K₂CuCl₃F (space group Amm2) | r²SCAN+rVV10 | theoretical band gap Eg: 1.37 eV
Hf₄N₄Cl₃Br, nanosheet | HSE06 hybrid DFT | theoretical band gap Eg: 3.26 eV